According to DFT-LDA, Ta6Au2C3 (R-3m, rhombohedral) (compare: mixture) has a LDA equilibrium volume of 13.99 Å³ per atom and an E_f (LDA) of -0.536 eV/atom.